Calculations on Rb2LiRhF6 (space group R-3m) with HSE06 yield a theoretical least direct gap of 4.49 eV, a theoretical band gap with spin-orbit coupling of 4.38 eV and a theoretical least direct gap with spin-orbit coupling of 4.38 eV. Calculations on Np₃P₄ (space group I-43d) with r2SCAN yield a theoretical least direct gap of 0.39 eV and a theoretical band gap with spin-orbit coupling of 0.17 eV. Calculations on NaInSe2 (space group R-3m) with HSE06 yield a theoretical least direct gap of 2.12 eV and a theoretical band gap with spin-orbit coupling of 1.78 eV. With HSE06, we obtain for C₈H₇FO₃ (space group C2) a theoretical least direct gap of 4.53 eV and a theoretical band gap with spin-orbit coupling of 4.44 eV. Calculations on KHf₂(AsO₄)₃ (space group R-3c) with HSE06 yield a theoretical least direct gap of 6.28 eV and a theoretical band gap with spin-orbit coupling of 6.28 eV. Calculations on MnScInS₃ (space group Pnma) with HSE06 yield a theoretical least direct gap of 1.47 eV. With HSE06, we obtain for La₂SnO₅ (space group Pnma) a theoretical least direct gap of 4.70 eV, a theoretical band gap with spin-orbit coupling of 4.61 eV, a density of 6.08 g/cm³ and an energy above competing phases of 34 meV/atom. With HSE06, we obtain for K₂CdZnAs₂ (space group Ibam) a theoretical least direct gap of 1.10 eV and a theoretical band gap with spin-orbit coupling of 1.02 eV. With HSE06, we obtain for Fr₂PdBr₅ (space group P4/mmm) a theoretical least direct gap of 1.20 eV. With HSE06, we obtain for CuCdPt₂O₆ (space group Cmmm) a theoretical least direct gap of 2.09 eV. Calculations on TlSO₃F (space group Pnma) with HSE06 yield a theoretical least direct gap of 6.26 eV, a theoretical band gap with spin-orbit coupling of 5.89 eV and a theoretical least direct gap with spin-orbit coupling of 6.00 eV. With HSE06, we obtain for TlBiTeSe (space group R3m) a theoretical least direct gap of 0.65 eV, a theoretical band gap with spin-orbit coupling of 0.13 eV and a theoretical least direct gap with spin-orbit coupling of 0.13 eV.